Calculated properties

Q: What does r²SCAN give for the Ti-Cu-Bi compound Ti5CuBi3 (No. 193)?
A: The average interband ε_2 from 800 to 2500 nm is 35.3, the average 700–1350 nm optical absorption per particle volume for a small spherical nanoparticle in water is 5.4 μm² per μm³ and the average 400–700 nm optical absorption per particle volume for a small spherical nanoparticle in water is 14.6 μm² per μm³.